Simulation summary

We ran r²SCAN on monoclinic Na4AcO4 (C2/m, no. 12) and found that its cell volume V is 304.2 Å³ and its number of formula units Z is 2. When monoclinic Nb2AsP (Cm, no. 8) is calculated with PET-MAD-S 1.6 (machine-learned potential), the conventional cell volume is 268.2 Å³, the number of atoms in the cell is 16 and the volume per atom is 16.76 Å³. We ran r²SCAN on monoclinic InGaO3 (C2/m, no. 12) and found that its unit cell volume is 247.2 Å³ and its number of formula units Z is 4. We ran r²SCAN+rVV10 on monoclinic C9H12O3S (P2_1, no. 4) and found that its unit cell volume is 458.0 Å³ and its number of formula units Z is 2. We ran CHGNet 0.3.0 (machine-learned potential) on tetragonal Nb2O5 (niobium pentoxide) (I4/mmm, no. 139) and found that its cell volume V is 274.3 Å³ and its number of atoms in the cell is 14. We ran vdW-DF3-opt2 on triclinic C14H14N4O4 (P-1, no. 2) and found that its cell volume V is 323.4 Å³ and its number of atoms in the cell is 36. We ran MACE-MPA-0+D3(BJ) (machine-learned potential) on InGaTe2 (P-6m2) and found that its volume of the conventional unit cell is 258.3 Å³, its number of formula units Z is 2 and its volume per atom is 32.29 Å³. We ran non-SCC DFTB (tight binding) on hexagonal SiC (silicon carbide) (P6_3/mmc, no. 194) and found that its cell volume is 46.02 Å³ and its number of atoms in the cell is 4. We ran r²SCAN on lonsdaleite (carbon) (P6_3/mmc, no. 194) and found that its conventional cell volume is 22.62 Å³ and its number of atoms in the cell is 4. We ran r²SCAN on GaVSe4 (P-1) (remark: doubtful: this method may have relaxed the cell to another structure than the given one) and found that its unit cell volume is 511.6 Å³ and its number of atoms in the cell is 24. When CoRh(BO3)2 (R-3) is calculated with r²SCAN, the volume of the unit cell (hexagonal axes) is 251.7 Å³ and the number of atoms in the cell is 30. When BaAuP (P63/mmc) is calculated with r²SCAN, the conventional cell volume is 154.8 Å³ and the number of formula units Z is 2.